Simulation summary

| Formula | Functional | Remark | Result |
|---|---|---|---|
| amorphous Sb14Te86 | r2SCAN+rVV10 | a learned potential made the glass; this method failed its lab check; its conductivities tend to be low | thermal conductivity at 100 K from Allen-Feldman theory 0.141 W/(m·K); thermal conductivity at 150 K from Allen-Feldman theory 0.146 W/(m·K); thermal conductivity at 200 K from Allen-Feldman theory 0.148 W/(m·K); thermal conductivity at 250 K from Allen-Feldman theory 0.149 W/(m·K); thermal conductivity at 400 K from Allen-Feldman theory 0.150 W/(m·K); thermal conductivity at 500 K from Allen-Feldman theory 0.150 W/(m·K) |
| Ge<sub>0.4</sub>As<sub>0.13</sub>Te<sub>0.16</sub>S<sub>0.31</sub> glass | r2SCAN+rVV10 | a learned potential made the glass; this method failed its lab check; its conductivities tend to be low | thermal conductivity at 100 K from Allen-Feldman theory 0.162 W/(m·K); thermal conductivity at 150 K from Allen-Feldman theory 0.175 W/(m·K); thermal conductivity at 200 K from Allen-Feldman theory 0.180 W/(m·K); thermal conductivity at 250 K from Allen-Feldman theory 0.183 W/(m·K); thermal conductivity at 400 K from Allen-Feldman theory 0.187 W/(m·K); thermal conductivity at 500 K from Allen-Feldman theory 0.187 W/(m·K) |
| Sn<sub>0.6</sub>In<sub>0.26</sub>Ga<sub>0.14</sub>O<sub>x</sub> glass | r2SCAN+rVV10 | a learned potential made the glass; this method failed its lab check; its conductivities tend to be low | thermal conductivity at 100 K from Allen-Feldman theory 0.445 W/(m·K); thermal conductivity at 150 K from Allen-Feldman theory 0.592 W/(m·K); thermal conductivity at 200 K from Allen-Feldman theory 0.695 W/(m·K); thermal conductivity at 250 K from Allen-Feldman theory 0.768 W/(m·K); thermal conductivity at 400 K from Allen-Feldman theory 0.883 W/(m·K); thermal conductivity at 500 K from Allen-Feldman theory 0.918 W/(m·K) |
| aluminum silicon oxynitride glass (Si/(Al+Si) = 0.26, N/(N+O) = 0.43) | r2SCAN+rVV10 | a learned potential made the glass; this method failed its lab check; its conductivities tend to be low | thermal conductivity at 100 K from Allen-Feldman theory 0.531 W/(m·K); thermal conductivity at 150 K from Allen-Feldman theory 0.847 W/(m·K); thermal conductivity at 200 K from Allen-Feldman theory 1.09 W/(m·K); thermal conductivity at 250 K from Allen-Feldman theory 1.26 W/(m·K); thermal conductivity at 400 K from Allen-Feldman theory 1.56 W/(m·K); thermal conductivity at 500 K from Allen-Feldman theory 1.66 W/(m·K) |
| amorphous Hf57Mg43 oxide | r2SCAN+rVV10 | a learned potential made the glass; this method failed its lab check; its conductivities tend to be low | thermal conductivity at 600 K from Allen-Feldman theory 1.03 W/(m·K) |